First-principles data

InNTi₂ MAX phase, Pᵢ | r²SCAN | change of the cell's net moment with one P atom added 0.00 μB